{"formula": "Bi2Ge2Se5", "sg": "#164", "xc": "r2SCAN+rVV10", "monolayer electron affinity χ [eV]": 4.77, "monolayer thickness excluding van der Waals radii [Å]": 13.49, "monolayer strain on release from the crystal [%]": -0.2, "bulk interlayer spacing [Å]": 16.31, "shortest interatomic distance between layers [Å]": 3.69}
{"formula": "CaHAsO4·2H2O", "sg": "#9", "xc": "r2SCAN+rVV10", "monolayer electron affinity χ [eV]": 1.71, "monolayer thickness excluding van der Waals radii [Å]": 7.30, "bulk interlayer spacing [Å]": 7.66, "shortest interatomic distance between layers [Å]": 1.70}
{"formula": "In2HfF6", "sg": "#12", "xc": "r2SCAN+rVV10", "monolayer electron affinity χ [eV]": 2.17, "monolayer thickness excluding van der Waals radii [Å]": 4.25, "bulk interlayer spacing [Å]": 6.41, "shortest interatomic distance between layers [Å]": 3.37}
{"formula": "Hf3TiS8", "sg": "#166", "xc": "r2SCAN+rVV10", "monolayer electron affinity χ [eV]": 5.53, "monolayer thickness excluding van der Waals radii [Å]": 2.91, "monolayer strain on release from the crystal [%]": 0.0, "bulk interlayer spacing [Å]": 5.99, "shortest interatomic distance between layers [Å]": 3.70}
{"formula": "AuVO4", "sg": "Cc", "xc": "r2SCAN+rVV10", "monolayer electron affinity χ [eV]": 5.81, "monolayer thickness excluding van der Waals radii [Å]": 3.83, "bulk interlayer spacing [Å]": 5.31, "shortest interatomic distance between layers [Å]": 2.72}